Task: estimate the Stillinger-Weber (force field) result for CdHgZn2Se4 [P3m1].
Answer: volume of the unit cell 201.4 Å³ and number of formula units Z 1

Q: What does PET-MAD-S 1.6+D3(BJ) (machine-learned potential) give for LiIBr2 [P63/mmc]?
A: The conventional cell volume (Z = 2) is 238.9 Å³.